When Pt3Pd (space group I4/mmm) is calculated with PBEsol+DMFT, the Sommerfeld parameter γ is 18.688 mJ/(mol K²).
When a slab cut parallel to the (001) plane of NiPd4 (parent-cubic {100} orientation, thickness of about 9 Å, with replacement of the outermost palladium by lithium) is calculated with PBEsol+DMFT, the Sommerfeld parameter γ is 26.450 mJ/(mol K²).